Task: estimate the r2SCAN+U+rVV10 result for ScCrCl₆ in C2, monoclinic.
Answer: Cr local moment 2.74 μB

Q: What does r2SCAN give for NbV4Fe5 in P4/mmm?
A: The Nb local moment is -0.19 μB.

Task: estimate the r2SCAN+rVV10 result for SrScAs in P4/nmm.
Answer: Sc local moment 0.59 μB and As local moment -0.04 μB

Q: What does r2SCAN+U give for LiSr₃MoO₆ in C2/c, monoclinic?
A: The Mo local moment is 0.52 μB.

Q: What does r2SCAN give for CsCaZnF6 in C2/m?
A: The Zn local moment is 0.28 μB.

Q: What does r2SCAN+U+rVV10 give for Na₂TlVBr₆ in P1, triclinic?
A: The V local moment is 1.87 μB.

Task: estimate the r2SCAN+rVV10 result for Cs₂RbZrCl₆ in R-3m, rhombohedral.
Answer: Zr local moment 0.54 μB

Task: estimate the r2SCAN result for Tl2Mn2TiS6 in C2/m.
Answer: Mn local moment 3.75 μB and Ti local moment 0.22 μB